| Crystal | Space group | Functional | Result | experiment |
|---|---|---|---|---|
| triclinic Y4Zr3O12 | P-1 | Boltzmann equation in r²SCAN | wave-like tunneling fraction of the lattice thermal conductivity at room temperature from the Boltzmann transport equation with r2SCAN 9.14 %; lattice thermal conductivity anisotropy ratio κ_max/κ_min at room temperature (BTE, r2SCAN) 1.37; lattice contribution to the thermal conductivity along the least conducting axis at room temperature, calculated by solving the BTE with the r²SCAN functional 5.38 W/m·K; r2SCAN average phonon linewidth-to-frequency ratio at room temperature 2.1 %; average κL at room temperature (BTE, r2SCAN) 6.37 W/m·K | - |
| orthorhombic Cd3Ti2O7 | Cmc21 | Boltzmann equation in r²SCAN | wave-like tunneling fraction of the lattice thermal conductivity at room temperature from the Boltzmann transport equation with r2SCAN 29.60 %; lattice thermal conductivity anisotropy κ_max/κ_min at room temperature (r2SCAN) 1.06; lowest directional κL at room temperature (r2SCAN) 2.49 W/m·K; r2SCAN average phonon linewidth-to-frequency ratio at room temperature 4.4 %; average κL at room temperature (BTE, r2SCAN) 2.56 W/m·K | - |
| tetragonal MgAl2GeN4 | I-42m | Boltzmann equation in r²SCAN | wave-like tunneling fraction of the lattice thermal conductivity at room temperature from the Boltzmann transport equation with r2SCAN 0.18 %; lattice thermal conductivity anisotropy ratio κ_max/κ_min at room temperature (BTE, r2SCAN) 1.04; lattice contribution to the thermal conductivity along the least conducting axis at room temperature, calculated by solving the BTE with the r²SCAN functional 89.98 W/m·K; r2SCAN average phonon linewidth-to-frequency ratio at room temperature 0.3 %; average κL at room temperature (BTE, r2SCAN) 92.38 W/m·K | - |
| orthorhombic iron diboride (FeB2) | Pnma | Boltzmann equation in r²SCAN | wave-like tunneling fraction of the lattice thermal conductivity at room temperature from the Boltzmann transport equation with r2SCAN 0.00 %; lattice thermal conductivity anisotropy ratio κ_max/κ_min at room temperature (BTE, r2SCAN) 1.13; lattice contribution to the thermal conductivity along the least conducting axis at room temperature, calculated by solving the BTE with the r²SCAN functional 50.58 W/m·K; average relative linewidth ⟨Γ/ω⟩ at room temperature from the r2SCAN phonon Boltzmann equation 0.40 %; avg. lattice thermal conductivity (LTC) at room temperature with the r2SCAN meta-GGA 53.07 W/m·K | - |
| orthorhombic NaGe2N3 | Cmc21 | Boltzmann equation in r²SCAN | wave-like tunneling fraction of the lattice thermal conductivity at room temperature from the Boltzmann transport equation with r2SCAN 0.98 %; lattice thermal conductivity anisotropy ratio κ_max/κ_min at room temperature (BTE, r2SCAN) 1.31; lattice contribution to the thermal conductivity along the least conducting axis at room temperature, calculated by solving the BTE with the r²SCAN functional 24.99 W/m·K; average relative linewidth ⟨Γ/ω⟩ at room temperature from the r2SCAN phonon Boltzmann equation 0.73 %; average κL at room temperature (BTE, r2SCAN) 29.75 W/m·K; r2SCAN orientationally averaged lattice thermal conductivity κ_lat for 20 nm grains at room temperature 6.8 W/m·K | - |
| monoclinic CdAl4O7 | C2/c | Boltzmann equation in r²SCAN | wave-like tunneling fraction of the lattice thermal conductivity at room temperature from the Boltzmann transport equation with r2SCAN 7.09 %; lattice thermal conductivity anisotropy ratio κ_max/κ_min at room temperature (BTE, r2SCAN) 1.41; lattice contribution to the thermal conductivity along the least conducting axis at room temperature, calculated by solving the BTE with the r²SCAN functional 7.28 W/m·K; average relative linewidth ⟨Γ/ω⟩ at room temperature from the r2SCAN phonon Boltzmann equation 1.23 %; avg. lattice thermal conductivity (LTC) at room temperature with the r2SCAN meta-GGA 8.32 W/m·K | - |
| dolomite (calcium magnesium carbonate) | - | Boltzmann equation in r²SCAN | wave-like tunneling fraction of the lattice thermal conductivity at room temperature from the Boltzmann transport equation with r2SCAN 5.05 %; lattice thermal conductivity anisotropy ratio κ_max/κ_min at room temperature (BTE, r2SCAN) 1.22; lattice contribution to the thermal conductivity along the least conducting axis at room temperature, calculated by solving the BTE with the r²SCAN functional 6.26 W/m·K; average relative linewidth ⟨Γ/ω⟩ at room temperature from the r2SCAN phonon Boltzmann equation 1.82 %; avg. lattice thermal conductivity (LTC) at room temperature with the r2SCAN meta-GGA 7.18 W/m·K | thermal conductivity = 5.5 W/(m K) (dolomite, polycrystal, 298 K) |
| mullite-type Bi2Al4O9 | - | Boltzmann equation in r²SCAN | wave-like tunneling fraction of the lattice thermal conductivity at room temperature from the Boltzmann transport equation with r2SCAN 5.66 %; lattice thermal conductivity anisotropy ratio κ_max/κ_min at room temperature (BTE, r2SCAN) 1.23; lattice contribution to the thermal conductivity along the least conducting axis at room temperature, calculated by solving the BTE with the r²SCAN functional 7.72 W/m·K; average relative linewidth ⟨Γ/ω⟩ at room temperature from the r2SCAN phonon Boltzmann equation 1.19 %; avg. lattice thermal conductivity (LTC) at room temperature with the r2SCAN meta-GGA 8.77 W/m·K | - |